Simulation summary

| Formula | Space group | Theory | Result |
|---|---|---|---|
| SrAg2Te2 | I4/mmm | DFT (LDA) | softest optical mode frequency at q = 0 (negative if unstable) 68.86 cm-1 |
| BiNiIn2O6 | R3 | r2SCAN+U | vibrational contribution to the free energy at 50 K 54 meV/atom; vibrational contribution to the free energy at 100 K 52 meV/atom; vibrational contribution to the free energy at 200 K 41 meV/atom; vibrational contribution to the free energy at 298 K 22 meV/atom; vibrational contribution to the free energy at 600 K -77 meV/atom; vibrational contribution to the free energy at 1000 K -264 meV/atom |